crystal, symmetry, case, method, remark, result
monoclinic hafnium oxide, #14, complex of a nitrogen-on-oxygen substitution and a lutetium-on-hafnium substitution, HSE06, -, spin magnetic moment in the -2 charge state 0 Bohr magnetons
A-type lanthanum oxide, -, fluorine-on-oxygen substitution, HSE06, -, spin magnetic moment in the +1 charge state 0 Bohr magnetons; spin magnetic moment in the -1 charge state 0 Bohr magnetons
h-BN, P63/mmc, Al on B's site, HSE06, -, spin magnetic moment in the 0 charge state 0 Bohr magnetons
β-gallium oxide, -, complex of a zirconium-on-gallium substitution and a lithium-on-gallium substitution, HSE06, -, spin magnetic moment in the +1 charge state 2 Bohr magnetons; spin magnetic moment in the 0 charge state 1 Bohr magnetons; spin magnetic moment in the -1 charge state 0 Bohr magnetons
α-quartz silica, #154, complex of a phosphorus-on-silicon substitution and a boron-on-silicon substitution, HSE06, -, spin magnetic moment in the +1 charge state 1 Bohr magnetons; spin magnetic moment in the 0 charge state 0 Bohr magnetons
monoclinic zirconia, -, complex of an oxygen vacancy defect and a fluorine-on-oxygen substitution, HSE06, -, spin magnetic moment in the +3 charge state 0 Bohr magnetons; spin magnetic moment in the +2 charge state 1 Bohr magnetons; spin magnetic moment in the +1 charge state 0 Bohr magnetons; spin magnetic moment in the 0 charge state 1 Bohr magnetons; spin magnetic moment in the -1 charge state 0 Bohr magnetons
InGaZnO4, P2/m, "N on O's site next to interstitial H, an ordered alloy", HSE06, N_O–H_i(+5) may not be converged, spin magnetic moment in the +5 charge state 1 Bohr magnetons
ordered Hf0.5Zr0.5O2, #7, "complex of a strontium-on-hafnium substitution and a silicon-on-hafnium substitution, long-range-ordered alloy", HSE06, -, spin magnetic moment in the -2 charge state 0 Bohr magnetons